| crystal | symmetry | theory | constant-volume heat capacity at 50 K [J/(mol K)] | constant-volume heat capacity at 100 K [J/(mol K)] | constant-volume heat capacity at 200 K [J/(mol K)] | constant-volume heat capacity at 298 K [J/(mol K)] | constant-volume heat capacity at 600 K [J/(mol K)] | constant-volume heat capacity at 1000 K [J/(mol K)] | expt. |
|---|---|---|---|---|---|---|---|---|---|
| Ca2ZrWO6 | P2_1/c | r²SCAN+U | 27 | 85 | 162 | 199 | 234 | 244 | - |
| Rb2PtC2 | P-3m1 | r²SCAN | 52.5 | 74.0 | 94.0 | 103.5 | 114.5 | 119.5 | - |
| rhodium(III) oxide (Rh2O3) | R-3c | r²SCAN | 6.5 | 26.5 | 65.0 | 89.0 | 113.5 | 120.5 | heat capacity = 104.1 J/(mol K) (298 K) |
| ordered Ge0.5Si0.5 | P-6m2 | r²SCAN | 4.3 | 10.4 | 18.2 | 21.4 | 24.0 | 24.6 | - |
| Sr3DyRhO6 | R-3c | r²SCAN | 41 | 109 | 191 | 228 | 261 | 270 | - |
| Ta3Si | P42/n | r²SCAN | 27.6 | 58.8 | 82.4 | 90.8 | 97.2 | 98.8 | - |
| Sc3GeS2 | Immm | r²SCAN | 21.0 | 73.2 | 121.8 | 136.2 | 146.4 | 148.2 | - |
| ZrCl3 | C2/m | r²SCAN+rVV10 | 28.0 | 58.0 | 84.0 | 92.0 | 97.6 | 99.2 | ZrCl3 (phase not stated): heat capacity = 96 J/(mol K) (298 K) |